Simulation summary

With r2SCAN+U, we obtain for the (001) facet of Fe₂Sr₃O₅Cl₂ [I4/mmm] (top layer Cl, then Sr) a local magnetic moment of the topmost Fe atoms of 3.76 μB.
Calculations on the (110) facet of Cu₂Lu₂O₅ [Pna2₁] (top layer CuO, then half a plane of Lu, O and Lu) with r2SCAN yield a local magnetic moment of the topmost Cu atoms of 0.36 μB.
Calculations on the (110) facet of Ti₂Sc [Cmcm] (top layer Ti, then Sc) with r2SCAN yield a local magnetic moment of the topmost Ti atoms of 1.05 μB.
Calculations on the (112̄0) facet of WCrLa₃O₆S₃ [P6₃/m] (top layer half a plane of La, then S) with r2SCAN yield a local magnetic moment of the topmost Cr atoms of 2.53 μB.
Calculations on the (111) facet of CoCaTe₂O₈ [Cmmm] (top layer half a plane of CoO₂, then O) with r2SCAN+U yield a local magnetic moment of the topmost Co atoms of 1.25 μB.
Calculations on the (011̄2) facet of SnMnF₆ [R3̄] (top layer F, then 2 F) with r2SCAN+U yield a local magnetic moment of the topmost Mn atoms of 4.20 μB.
With r2SCAN, we obtain for the (01-15) surface of YFe2O4 [R-3m] (ending in Fe over O, O and Y) a local magnetic moment of the topmost Fe atoms of 3.19 μB.
With r2SCAN, we obtain for the (0001) surface of Ag6VF12 [R-3] (ending in 3 F over 3 F and 3 Ag) a local magnetic moment of the topmost V atoms of 0.29 μB.
Calculations on the (001) facet of Cr₅Se₈ [C2/m] (top layer half a plane of Se, then Cr) with r2SCAN yield a local magnetic moment of the topmost Cr atoms of 2.90 μB.